compound, symmetry, theory, remark, B/G, longitudinal elastic wave velocity (vl) [km s⁻¹], speed of sound (transverse waves) [km s⁻¹], mean sound speed [km s⁻¹], Debye temperature θD [K], κ_min [W/m-K]
Y5PTe5, C2/m, r2SCAN+rVV10, "metallic, and in good metals electrons carry most of the heat", 1.58, 4.33, 2.53, 2.81, 270, 0.54
Y5SnSe5, C2/m, r2SCAN+rVV10, "metallic, and in good metals electrons carry most of the heat", 1.54, 4.67, 2.76, 3.05, 303, 0.63